## Pt5AgSi (P4/mmm)
r2SCAN meta-GGA results
L*: 84
CIELAB a* (+ red, − green): -2
b* coordinate in CIELAB colour space: 5
chroma (C*$_{ab}$): 5

## AlGa$_2$Ta (I$\bar{4}$m2, #119)
r2SCAN meta-GGA results
L*: 77
CIELAB a* (+ red, − green): 3
b* coordinate in CIELAB colour space: -3
chroma (C*$_{ab}$): 4